{"formula": "trigonal Mn2IrTe6", "sg": "P-31m, #162", "xc": "r2SCAN+SOC", "orbital moments (spins along [1 −1 0], Mn) [μB]": 0.047, "orbital moments (spins along [1 −1 0], Ir) [μB]": 0.027}
{"formula": "triclinic Y6MnBr10", "sg": "P-1, #2", "xc": "r2SCAN+rVV10 shifted to the HSE06 gap", "refractive index at 589 nm (at 31° from a)": 1.84, "refractive index at 589 nm (at 40° from c)": 2.07, "refractive index at 589 nm (at 40° from b)": 2.36}
{"formula": "rhombohedral SrNiTi(PO4)3", "sg": "R3, #146", "xc": "r2SCAN+U", "energy above hull [meV/atom]": 66, "density [g/cm³]": 3.55}
{"formula": "Fd-3m Ge(110) with a P-4m2 AlGaAs2(100) [zincblende (110)] overlayer", "xc": "r2SCAN+rVV10 with dielectric-dependent hybrid r2SCAN band edges", "remark": "not checked against measurements", "valence offset (film less substrate) [eV]": -1.01, "conduction offset (film less substrate) [eV]": 0.23}
{"formula": "MgCdTeSe", "sg": "P4/mmm", "case": "3 + 3 superlattice", "xc": "r2SCAN", "energy of formation [eV/atom]": -0.83}
{"formula": "tetragonal MgIn2GeN4", "sg": "I-42m, #121", "case": "(001) slab", "xc": "r2SCAN", "remark": "may be polar", "surface energy [J/m2]": 2.35}
{"formula": "monoclinic Ag2In2TeS3", "sg": "C2, #5", "case": "hole transport", "xc": "HSE06+SOC", "Seebeck coefficient at 300 K (doping 1e+18 per cm³) [μV/K]": 466, "Seebeck coefficient at 300 K (doping 1e+19 per cm³) [μV/K]": 278, "Seebeck coefficient at 300 K (doping 1e+20 per cm³) [μV/K]": 140, "Seebeck coefficient at 300 K (doping 1e+21 per cm³) [μV/K]": 77}
{"formula": "monoclinic NaGd(SO4)2", "sg": "P21/m, #11", "xc": "HSE06", "calculated band gap [eV]": 7.16}
{"formula": "tetragonal TiNiCu", "sg": "I4mm, #107", "xc": "HSE06", "remark": "doubtful: the k-mesh, or the interpolation on it, may be too coarse", "density of states within about 0.2 eV of the Fermi level [states/eV per atom]": 0.305, "mean Fermi velocity [10⁵ m/s]": 5.223}
{"formula": "L1₁-ordered PtCu", "xc": "r2SCAN", "bulk modulus [GPa]": 219}
{"formula": "LaCoAsO6", "sg": "C2", "xc": "r2SCAN+U", "quadrupole coupling size (Co) [MHz]": 153, "highest NQR line (Co) [MHz]": 32.3, "field gradient Vzz (As) [×10²¹ V/m²]": 2.89, "field gradient's asymmetry (As)": 0.13, "quadrupole coupling size (As) [MHz]": 21.7, "highest NQR line (As) [MHz]": 10.9}
{"formula": "trigonal CsBe2I5", "sg": "P31m, #157", "case": "temperature: 300", "xc": "Boltzmann equation in PET-MAD, on a structure that the potential relaxed and DFT didn't", "share of the lattice thermal conductivity that is tunnelling between modes at 300 K by the Boltzmann equation in a learned potential [%]": 14.00, "share of the heat-carrying phonons' scattering that is by four-phonon collisions at 300 K by the Boltzmann equation in a learned potential [%]": 21.0, "free path beyond which half of the heat is carried at 300 K by the Boltzmann equation in a learned potential [nm]": 8.1, "lattice thermal conductivity along a at 300 K by the Boltzmann equation in a learned potential [W/(m K)]": 0.68, "lattice thermal conductivity along b at 300 K by the Boltzmann equation in a learned potential [W/(m K)]": 0.68, "lattice thermal conductivity along c at 300 K by the Boltzmann equation in a learned potential [W/(m K)]": 0.21}